Formula, Symmetry, System, Method, VBM depth below vacuum [eV], experiment
tetragonal BeB₂S₄, "P4₂/m, #84", (101) facet, r2SCAN meta-GGA, 6.81, -
BiInO4, P2/c, "(110) surface, ending in 2 O over BiIn, from the bulk band edges", r2SCAN meta-GGA, 7.56, -
orthorhombic HgCd₂Te₂Se, "Cmc2₁, #36", "(010) facet, HgTe₂Se termination above 2 Cd, from the bulk band edges", r²SCAN+rVV10, 5.52, -
monoclinic CaGe₄O₉, "C2, #5", "(001) facet, O termination above GeO₂ and Ge, from the bulk band edges", r2SCAN meta-GGA, 8.54, -
Sc3TiO6, Ia-3, (111) surface, r²SCAN+rVV10, 2.75, -
tetragonal Hf₃GeO₈, "I4̄2m, #121", "(001) facet, 2 O termination above HfGe, from the bulk band edges", HSE06 hybrid DFT, 8.75, -
orthorhombic K₂LiAlP₂, "Ibam, #72", "(101) facet, KP termination above LiAl, from the bulk band edges", HSE06 hybrid DFT, 3.82, -
BaSr3Ti4O12, P4/mmm, "(101) surface, ending in half a plane of SrO over TiO2, SrO, TiO2 and BaO, from the bulk band edges", r2SCAN meta-GGA, 5.04, -
2H-BaNiO3, P63/mmc, "(10-10) surface, ending in Ba over O, from the bulk band edges", r²SCAN+U, 4.36, -
Rb2CdSbH, P21/m, "(010) surface, 4.7 Å film", HISS+SOC, 2.91, -
La3WO6(BO3), P63, "(10-10) surface, ending in 2 O over O, from the bulk band edges", r2SCAN meta-GGA, 7.21, -
orthorhombic Cs₂V₂Te₂S, "Cmmm, #65", (010) facet, r²SCAN+rVV10, 1.09, -
In5PAs4, Imm2, "(100) surface, 6.4 Å film", MS0, 5.10, -
alpha-Ca(BH₄)₂, "Fddd, #70", "(111) facet, a half layer of H termination above H, from the bulk band edges", HSE06 hybrid DFT, 8.38, -
tetragonal Be₂SnSiAs₄, "I4̄, #82", "(110) facet, BeSnAs₂ termination above As, from the bulk band edges", HSE06 hybrid DFT, 5.26, -
trigonal Bi₄GeTe₇, "P3̄m1, #164", "(0001) facet, Te termination above Bi, Te and Bi, from the bulk band edges", r²SCAN+rVV10, 5.11, -
CuIn3P2Te2, P-4m2, "(114) surface, ending in CuIn3P2Te2 over CuIn3P2Te2, from the bulk band edges", HSE06 hybrid DFT, 5.12, -
monoclinic K₂Mn₃S₄, "P2/c, #13", "(001) facet, a half layer of K termination above Mn, from the bulk band edges", HSE06 hybrid DFT, 5.80, -
trigonal PtCr₂O₈, "P3̄, #147", "(0001) facet, no spin", r²SCAN+rVV10, 8.58, -
palmierite-type Sr₃V₂O₈, -, "(011̄5) facet, O termination above 2 O, from the bulk band edges", r2SCAN meta-GGA, 7.09, -
rhombohedral Bi2Te3, R-3m, (0001) surface, r2SCAN meta-GGA, 5.67, Bi2Te3 (R-3m): surface ionisation energy = 5.3 eV (photoemission threshold)
orthorhombic Ca₂ZnO₃, "Cmc2₁, #36", (310) facet, r2SCAN meta-GGA, 4.01, -
CaCrO3, Pnma, "(010) surface, ending in CaO over O, from the bulk band edges", HSE06 hybrid DFT, 4.54, -
Ca2SiS4, Pnma, "(100) surface, ending in Ca over 2 S, from the bulk band edges", r2SCAN meta-GGA, 6.68, -
Rb2HgO2, I4/mmm, "(101) surface, ending in Rb over O, from the bulk band edges", HSE06 hybrid DFT, 3.99, -
stannite Ag₂CdGeSe₄, "I4̄2m, #121", "(001) facet, a half layer of Ag termination above 2 Se, from the bulk band edges", r²SCAN+rVV10, 5.11, -
rhombohedral InAl₂B₂As₅, "R3m, #160", "(112̄0) facet, 5.7 Å film", HISS, 5.01, -
cubic BNbO₄, "F4̄3m, #216", "(110) facet, 13.4 Å film", DFT-LDA, 6.81, -
columbite-type ZnV₂O₆, -, "(110) facet, O termination above O and V, from the bulk band edges", r2SCAN meta-GGA, 8.79, -
monoclinic Co(OH)₂, "C2/m, #12", "(100) facet, OH termination above Co, from the bulk band edges", HSE06 hybrid DFT, 4.64, -
sodalite-type Mg₄P₆N₁₂S, -, "(100) facet, a half layer of P termination above 2 Mg, from the bulk band edges", HSE06 hybrid DFT, 6.95, -
monoclinic GaSbSe, "Pm, #6", (010) facet, r2SCAN meta-GGA, 5.01, -